DFT (r2SCAN) gives MoPa2Si2 (space group #127) an electron occupation of the 6d subshell per protactinium atom of 3.2, an EF-referenced center of mass of the occupied Pa 6d partial DOS of -2.80 eV, an electron occupation of the 5f subshell per protactinium atom of 1.6, an EF-referenced center of mass of the occupied Pa 5f partial DOS of -1.22 eV, an electron occupation of the 4d subshell per molybdenum atom of 5.2 and an EF-referenced center of mass of the occupied Mo 4d partial DOS of -1.73 eV. r2SCAN with HSE06 band edges predicts that a crystalline Hf3TaC4 electrode on a-Al2O3, with 7 interfacial O atoms per nm² (remark: a learned potential made the glass; doubtful) has a hole barrier height of 4.26 eV. DFT (r2SCAN) predicts that CCo2CrIn (space group #123) has a magnetization M of 0.82 μB per atom. HSE06 with spin–orbit coupling predicts that p-type carriers in Au2P2Se6Tl2 (space group #12) has a highest power factor normalised by the relaxation time at 300 K of 12 ×10¹⁰ W/(m K² s), a highest power factor normalised by the relaxation time at 600 K of 23 ×10¹⁰ W/(m K² s) and a highest power factor normalised by the relaxation time at 900 K of 29 ×10¹⁰ W/(m K² s). DFT (r2SCAN) predicts that Mg14SnY (space group #38) has a mean atomic volume of 23.2 A^3/atom. DFT (r2SCAN) gives Al3La2Ru (space group #194) a bare intraband plasma frequency ħω_p of 2.77 eV, a lowest of the three principal unscreened plasma energies of 2.26 eV, a lowest volume plasmon energy Ep of 13.66 eV, a solar-weighted absorptance of an optically thick sample of 42 %, a daylight transmission at 10 nm thickness of 17 % and a spectral width of the indefinite-permittivity range of 0.00 eV. HSE06 with spin–orbit coupling predicts that p-type carriers in GaOPSr (space group #186) has a maximum power factor per unit relaxation time (PF/τ) for Seebeck magnitudes ≥ 100 μV/K at 300 K of 11 ×10¹⁰ W/(m K² s). PBEsol+DMFT gives BaNiO2 (space group #152) a maximum long-time d-shell magnetic moment in the paramagnetic phase of 1.873 μB and a largest equal-time local magnetic moment of any d shell of 1.911 μB. DFT (r2SCAN) predicts that Cu9S5 (space group #166) has a formation enthalpy of -0.17 eV per atom. DFT (r2SCAN) gives AsNi10O16Si2 (space group #166) (remark: the magnetic order is undecided) a highest magnetic moment on any atom of 1.57 μB, a magnetization of 0.32 T, a magnitude of the spin polarization at the Fermi level of 37 % and a magnetic energy difference ΔE = E_other − EFM (lowest-energy other order) of -46.7 meV per magnetic atom. r2SCAN+U predicts that BaMn2O8P2 (space group #148) (300 K) has a phonon thermal conductivity along the a axis of 2.7 W/m·K, a lattice thermal conductivity κl in the b direction of 2.7 W/m·K and a κ_lat (c axis) of 1.5 W/m·K. DFT (r2SCAN) gives Ce2AsON (space group P3m1) an avg. Bader vol. (Ce) of 17.7 Å^3, an avg. Bader vol. (As) of 28.9 Å^3, an avg. Bader vol. (O) of 12.9 Å^3 and an avg. Bader vol. (N) of 15.2 Å^3. DFT (r2SCAN) predicts that a (001) slab of GdO9Ta3 (space group #12) (terminated by Gd over 2 O) has a surface energy of 1.02 J/m². PET-OMat-S (machine-learned potential) predicts that a neutral N vacancy (site 2 of 5) in InAl5N5As (space group P3m1) (36-atom cell, from the pure elements) has an E_f of 4.97 eV. r2SCAN+rVV10 predicts that C12H14Cl2N2Pd (space group P-1) has a mean Bader charge on nitrogen atoms of -1.28 e, a mean Bader charge on hydrogen atoms of 0.07 e, a mean Bader charge on palladium atoms of 0.74 e, a mean Bader charge on carbon atoms of 0.16 e and a mean Bader charge on chlorine atoms of -0.57 e. r2SCAN+rVV10 gives a (20-21) slab of Mn2Sb2Sr (space group #164) (terminated by half a layer of Sr over Mn) a shift of the outer Sr atoms toward the vacuum, relative to the slab midplane of -0.15 angstrom. r2SCAN+rVV10 predicts that GePt2Sn2Te2 (space group #216) has a compression modulus of 71 GPa. DFT (r2SCAN) predicts that ThY2 (space group #166) has an ε2 at 0.5 eV excluding the intraband (Drude) term of 84, an ε2 at 0.75 eV excluding the intraband (Drude) term of 58, an ε2 at 1 eV excluding the intraband (Drude) term of 41, an ε2 at 1.25 eV excluding the intraband (Drude) term of 29, an ε2 at 1.5 eV excluding the intraband (Drude) term of 28 and an ε2 at 2 eV excluding the intraband (Drude) term of 29. DFT (r2SCAN) predicts that O6SnSr2Zr (space group #14) (300 K) has a phonon frequency at 50% of cumulative κ_lat (grain size 100 nm) of 86 1/cm and a phonon frequency at 90% of cumulative κ_lat (grain size 100 nm) of 329 1/cm. DFT (r2SCAN) gives InRh5Sc2 (space group #55) an electron occupation of the 5p subshell per indium atom of 2.3 and an EF-referenced center of mass of the occupied In 5p partial DOS of -3.03 eV. r2SCAN+rVV10 gives tin germanium oxide glass (Ge/(Sn+Ge) = 0.23) (remark: a learned potential made the glass; this method failed its lab check; its conductivities tend to be low) a thermal conductivity at 100 K from Allen-Feldman theory of 0.410 W/m·K, a thermal conductivity at 150 K from Allen-Feldman theory of 0.546 W/m·K, a thermal conductivity at 200 K from Allen-Feldman theory of 0.639 W/m·K, a thermal conductivity at 250 K from Allen-Feldman theory of 0.705 W/m·K, a thermal conductivity at 400 K from Allen-Feldman theory of 0.810 W/m·K and a thermal conductivity at 500 K from Allen-Feldman theory of 0.842 W/m·K. r2SCAN+U predicts that GeNiO3 (space group #148) has an AFM–PM transition temperature TN of 18 K, a TMF of 27 K, a paramagnetic Curie–Weiss temperature of 7.1 K, a spin-wave bandwidth of 11 meV, a spin-wave velocity along the fastest direction of 1.8 km/s and a velocity of the slowest spin waves of 1.1 km/s. DFT (r2SCAN) predicts that Ca2Pd3Al5 (space group Ibam) has a formation enthalpy of -0.70 eV per atom. DFT (r2SCAN) predicts that CaCrRuP2 (space group I-4m2) has an elastic tensor component C11 of 236 GPa, an elastic tensor component C12 of 60.1 GPa, an elastic tensor component C13 of 51.6 GPa, an elastic tensor component C33 of 121 GPa, an elastic tensor component C44 of 79.7 GPa and an elastic tensor component C66 of 96.6 GPa. hybrid DFT (HSE06) gives Au3InSc4 (space group #166) a minimum optical phonon frequency ω_min at the Γ point (imaginary modes negative) of 19.74 1/cm. DFT (r2SCAN) predicts that Al3FeRh2Ti3 (space group #189) has a max. atomic-sphere spin moment ms of 0.68 μB. r2SCAN+U gives Ba2ZnNpO6 (space group Fm-3m) a formation enthalpy of -2.93 eV per atom. DFT (r2SCAN) gives the (In_Hf–Sr_Hf) defect complex in monoclinic hafnium(IV) oxide (space group #14) a metastable triple acceptor level (2-/3-) above Ev of 1.01 eV. DFT (r2SCAN) gives InSn4Sr (space group #216) a DOS(EF) of 0.50 per eV per atom. PBEsol+SOC gives NbMnIrAl (space group F-43m) (remark: doubtful: the average over energy may be far from the value at the Fermi level itself, and can even change the other way) an average DOS within approximately ±0.4 eV of the Fermi level of 0.323 states/eV per atom. hybrid DFT (HSE06) gives RuP3O9 (space group C2/c) a calculated minimum direct band gap of 2.56 eV. DFT (r2SCAN) predicts that Ir3La6Ni (space group #11) has a Ni-site Vzz of -3.75 ×10²¹ V/m², a ηQ(Ni) of 0.28, a magnitude of the Ni quadrupole coupling constant of 14.7 MHz and a frequency of the uppermost Ni NQR line of 7.44 MHz.